Calculated properties

HISS gives Al3PtWTi (space group Amm2, No. 38) (-1% uniaxial strain along [010]) a N(E) within ~0.2 eV of E_F of 0.201 states/eV per atom, an E_strained − E_unstrained of 0.627 meV atom⁻¹ and an applied uniaxial stress (σ > 0 for tension) of -1.540 GPa.

DFT-r2SCAN predicts that ZnNiCoMn (space group F-43m, No. 216) has an electron occupation of the 3d subshell per manganese atom of 5.8, an occupied Mn 3d band center relative to the Fermi level of -2.20 eV, an electron occupation of the 3d subshell per cobalt atom of 8.0, an occupied Co 3d band center relative to the Fermi level of -1.65 eV, an electron occupation of the 3d subshell per nickel atom of 8.9 and an occupied Ni 3d band center relative to the Fermi level of -1.86 eV.

derived from HSE06 and from a hydrogen-like model (on r²SCAN's band mass) gives a substitutional lithium impurity at the beryllium site in Be2Si2AsP3 (space group C2, No. 5) an energy separation between the dopant's acceptor level and the closer band edge of 0.06 eV.

DFT-r2SCAN gives In6Ni6Sc (space group Immm, No. 71) a total magnetic moment per atom of 0.1 Bohr magnetons per atom.

DFT-r2SCAN gives Ba2IrCuGa6 (space group R-3m) a volume-specific absorption cross-section σ_abs/V of a small sphere in H₂O (400–700 nm) of 17 μm²/μm³ and a volume-specific absorption cross-section σ_abs/V of a small sphere in H₂O (700–1350 nm) of 5.6 μm²/μm³.

DFT-r2SCAN gives Bi2Zr3 (space group R-3m, No. 166) a volume of 26 Å³ per atom.

DFT-r2SCAN predicts that Ga4NiEr (space group Cmcm, No. 63) has an electron occupation of the 5d subshell per erbium atom of 2.3, an occupied Er 5d band center relative to the Fermi level of -3.05 eV, an electron occupation of the 3d subshell per nickel atom of 8.9, an occupied Ni 3d band center relative to the Fermi level of -2.46 eV, an electron occupation of the 4s subshell per gallium atom of 1.1 and an occupied Ga 4s band center relative to the Fermi level of -6.72 eV.

RPA+ on HSE06's orbitals gives Cl_i diffusion in zinc-blende BN (singly negative) (remark: The final single points moved r2SCAN's barrier by +0.13 eV, so it depends on the k-points, or on which electronic state a run finds; At the highest saddle the closed shell isn't the lowest electronic state; If the spin changes on the way, to 2 unpaired electrons, the barrier in r2SCAN in the smaller cell could be as low as 2.69 eV; this method missed its lab check) a migration barrier in all three dimensions of 2.99 eV.

DFT-HSE06 predicts that La6N3S4Br (space group Pnma, No. 62) has a calculated minimum direct energy gap of 2.44 eV and a calculated band gap with SOC of 2.21 eV.

r²SCAN with spin–orbit coupling predicts that Ir3Ni5 (space group P4/mmm, No. 123) has a magneto-crystalline anisotropy energy density K_MCA of -0.31 MJ/m³, an E_MCA of -0.037 meV per magnetic atom and a spin-only magnetisation of 0.46 T.

DFT-PBEsol predicts that TaHfK2O6 (space group P4/mmm, No. 123) has a wavenumber of the lowest-lying optical phonon at the Brillouin zone centre (negative if imaginary) of 46.77 cm⁻¹.

DFT-HSE06 predicts that InCu2LaO4 (space group P-3m1, No. 164) (-3% biaxial strain in the (0001) plane) has a wavenumber of the lowest-lying optical phonon at the Brillouin zone centre (negative if imaginary) of 33.54 cm⁻¹.

GW (G₀W₀@HSE06) gives RhCoF6 (space group P-1, No. 2) a calculated minimum direct energy gap of 1.61 eV, a QP weight at the VBM of 0.62 and a renormalisation factor Z at the conduction-band minimum of 0.71.

DFT-r2SCAN gives Ga7CuLa2 (space group P4mm, No. 99) a ρ × λ (worst axis) of 48.4 ×10⁻¹⁶ Ω m².

PET-MAD-S 1.6+D3(BJ) (machine-learned potential) predicts that SrBi2O4 (space group C2/m) (-1% uniaxial strain along [001]) has an E_strained − E_unstrained of 0.141 meV atom⁻¹ and an applied uniaxial stress (σ > 0 for tension) of -0.241 GPa.

DFT-r2SCAN predicts that Hf2As2O12S (space group Cc, No. 9) has an electron effective mass m* of 1.50 mₑ.